First-principles data

MgCdSc8Zr2 [I4/mmm, no. 139]
functional: PET-OMat-S (machine-learned potential)
lowest optical phonon at the zone centre (negative if imaginary): 66.86 cm⁻¹

Y5GaS4 [I4/m, no. 87]
functional: r2SCAN
states at the Fermi level per eV per atom of its element (Y 4d): 0.44
states at the Fermi level per eV per atom of its element (Ga 4s): 0.004
states at the Fermi level per eV per atom of its element (Ga 4p): 0.26
states at the Fermi level per eV per atom of its element (S 3p): 0.057

Cs3RbNp2Te6 [C2/m, no. 12], 237Np Mössbauer spectroscopy
functional: r2SCAN+rVV10
isomer shift against NpAl2 (Np): 5 mm/s

trigonal La2O2S(0001) with an orthorhombic InI(010) overlayer
functional: r2SCAN+rVV10
work of separation: 0.40 J/m²
shortest distance across: 2.56 Å
interface dipole: 0.45 eV

ordered In0.5Al0.5N [P3m1, no. 156]
functional: PBEsol
lowest optical phonon at the zone centre (negative if imaginary): 66.38 cm⁻¹

Mg2In2O5 [R3m, no. 160]
functional: HSE06
volume: 12.9 Å³/atom

SrZnPF [P4/nmm, no. 129], missing fluorine atom
functional: r2SCAN with HSE06 band edges
transition level above valence band (+1/0): 1.70 eV
transition level below conduction band (+1/0): 0.02 eV

TiPd3Au4 [Immm]
functional: r2SCAN
bulk modulus: 168 GPa